DFT results

## orthorhombic Cd1 Co1 O4 Sn1 (Imma)
r²SCAN+U results
AFM–PM transition temperature TN: 6.0 K
mean-field ordering temperature: 12 K
θCW: -28 K
magnon band width: 3.4 meV
maximum spin wave speed c_max: 2.0 km s⁻¹